{"formula": "Ga2Al2Te5Se", "sg": "Cm", "xc": "r2SCAN+D3(BJ)", "volume [Å³ per atom]": 28}